DFT results

DFT-HSE06 predicts that BaScCuTe3 (P21/m) has a computed maximum gap around the Fermi energy of 0.856 eV and a computed electronic gap between occupied and empty levels of 0.856 eV.
DFT-r2SCAN gives Sr2AgIn3 (Cm) a C11 of 66.9 GPa, a C12 of 29.5 GPa, a C13 of 21.4 GPa, a C22 of 81.6 GPa, a C23 of 30.7 GPa and a C33 of 70.1 GPa.
r²SCAN+U predicts that Cs23Ti12O35 (P1, No. 1) has a computed direct band gap of 2.95 eV.
DFT-r2SCAN gives NaLi2RhF6 (R3, No. 146) an ab-plane hole mass of 37 m_e and an effective mass of holes in the c direction of 18 m_e.